{"formula": "ZrTaB4", "sg": "Immm", "xc": "r2SCAN meta-GGA", "E_f [eV atom⁻¹]": -0.9}
{"formula": "manganese iridium oxide Mn2IrO4", "sg": "Cmmm, no. 65", "xc": "v2-sregTM", "max. atomic spin moment ms [μB]": 4.150}
{"formula": "CoC4N2H4Cl2", "sg": "Cmmm", "xc": "r²SCAN+rVV10", "main component Vzz of the EFG tensor at N [×10²¹ V/m²]": -7.46, "N quadrupolar asymmetry parameter ηQ": 0.44, "magnitude of the N quadrupole coupling constant [MHz]": 3.69, "N NQR frequency ν_NQR (highest line) [MHz]": 3.18, "main component Vzz of the EFG tensor at H [×10²¹ V/m²]": 2.89, "H quadrupolar asymmetry parameter ηQ": 0.07}
{"formula": "ScTaO4", "sg": "Pnc2", "case": "Mg on Sc's site, in the growth that favours it most", "xc": "r²SCAN with HSE06 band edges", "remark": "further charges may be stable", "energy of formation for net charge +1 with the electron chemical potential at the VBM [eV]": 0.98, "energy of formation for net charge 0 with the electron chemical potential at the VBM [eV]": 1.77, "energy of formation for net charge -1 with the electron chemical potential at the VBM [eV]": 2.74}
{"formula": "amorphous Hf40Ta35Ba25 oxide", "xc": "r²SCAN+rVV10", "remark": "a learned potential made the glass; this method failed its lab check; its conductivities tend to be low", "thermal conductivity at 300 K from Allen-Feldman theory [W m⁻¹ K⁻¹]": 0.586, "thermal diffusivity α at 300 K [mm²/s]": 0.273}
{"formula": "MgSe4Te", "sg": "P2/c, no. 13", "xc": "LAK", "computed band gap [eV]": 0.0}
{"formula": "palladium zinc arsenide Pd6ZnAs", "sg": "P4/mmm, no. 123", "xc": "r2SCAN meta-GGA", "bulk modulus B [GPa]": 171}
{"formula": "SrMgGa4", "sg": "P-6m2", "case": "(11-20) surface, 4.4 Å film", "xc": "HSE06 hybrid DFT", "remark": "doubtful", "D(E) averaged from about 0.2 eV below to about 0.2 eV above EF [states/eV per atom]": 0.470}
{"formula": "gallium telluride Ga2Te3", "sg": "Imm2, no. 44", "xc": "MS1", "volume [Å3/atom]": 33}
{"formula": "Sc-Au-In compound Sc5Au4In", "sg": "P4/mmm, no. 123", "xc": "r2SCAN meta-GGA", "CIE 1976 lightness": 69, "redness (a*)": 5, "b*": 2, "C*": 5}
{"formula": "α-CdP2(010) covered by tetragonal Sr3SiO5(110)", "xc": "r²SCAN+rVV10", "work of separation per unit area [J m⁻²]": 1.32, "shortest film–substrate distance [Å]": 2.19, "dipole potential step across the interface [eV]": -1.86}
{"formula": "Ca-Ni-Cu compound CaNiCu2", "sg": "R-3m, no. 166", "xc": "r2SCAN meta-GGA", "electronic DOS at the Fermi energy [per eV per atom]": 0.50}
{"formula": "SnO(SeO3)", "sg": "Ima2", "xc": "r2SCAN meta-GGA", "per-axis rms displacement of Sn atoms from equilibrium at 0 K [Å]": 0.032, "per-axis rms displacement of Se atoms from equilibrium at 0 K [Å]": 0.039, "per-axis rms displacement of O atoms from equilibrium at 0 K [Å]": 0.065}
{"formula": "lithium zinc silicide Li2ZnSi", "sg": "F-43m, no. 216", "case": "Pb_Li center (next to 4 Li and 4 Si), substitution level 1/16", "xc": "r2SCAN meta-GGA", "lattice parameter along the a axis [Å]": 6.141, "average distance from the dopant site to its 8 nearest neighbors [Å]": 2.800, "relative variation of the volume per atom [%]": 7.230}
{"formula": "GaLu3O9SiSr", "sg": "P2_1/c, no. 14", "xc": "HSE06 hybrid DFT", "Heyd–Scuseria–Ernzerhof (HSE06) bulk modulus B [GPa]": 131, "modulus of rigidity from HSE06 [GPa]": 69, "elastic modulus E at the HSE06 level [GPa]": 175}
{"formula": "La-Fe-Ga compound LaFeGa5", "sg": "P4/mmm, no. 123", "xc": "MACE-MPA-0 (machine-learned potential)", "remark": "not the ground state; without LO-TO splitting", "maximum zone-center phonon frequency (no LO-TO splitting) [cm-1]": 236}